Computed values

RhTeS2 [C2/m], +2.4% biaxial strain in the (001) plane by PBEsol+DMFT => Sommerfeld constant 3.228 mJ/(mol K²)
ORuZr3 [Cmcm, #63], (110) facet, 9.4 Å slab by PBEsol+DMFT => Sommerfeld constant 11.075 mJ/(mol K²)